DFT results

compound & space group & system & method & result \\
\hline
AlTaP2O12S & Cc, No. 9 & - & r2SCAN & Fröhlich coupling constant α for electrons 6.19; Fröhlich coupling constant α for holes 6.92; mean longitudinal optical phonon energy 83 meV \\
calcium gallium nitride Ca3GaN3 & P63/m, No. 176 & (0001) face & r2SCAN & VBM depth below vacuum 4.12 eV \\